Simulation summary

When Al3MgZr12 (space group No. 229) is calculated with r2SCAN, the unit-cell volume is 681.0 Å³ and the number of formula units Z is 2. When Cs2HgCl4 (space group Pnma) is calculated with r²SCAN+rVV10, the unit-cell volume is 963.5 Å³, the number of formula units Z is 4 and the volume per atom is 34.41 Å³. When Nb2SbTa (space group No. 40) is calculated with r2SCAN, the unit-cell volume is 293.9 Å³ and the number of atoms in the cell is 16. We ran r²SCAN+rVV10 on Al2CuLiTe4 (space group No. 82) and found that its unit-cell volume is 449.9 Å³, its number of atoms in the cell is 16 and its volume per atom is 28.12 Å³. When TaN (tantalum nitride) (space group No. 194) is calculated with vdW-DF, the unit-cell volume (Z = 2) is 44.37 Å³. We ran PBE on CaCdLi10 (space group P6/mmm) and found that its unit-cell volume (12 atoms) is 266.2 Å³ and its volume per atom is 22.18 Å³. We ran r2SCAN on BrIN2Pb4 (space group No. 166) and found that its unit-cell volume (hexagonal axes) is 598.2 Å³ and its number of atoms in the cell is 24. When Li3AuTe2 (space group R-3c) is calculated with r²SCAN+rVV10, the unit-cell volume (hexagonal axes) is 852.8 Å³ and the number of formula units Z is 6.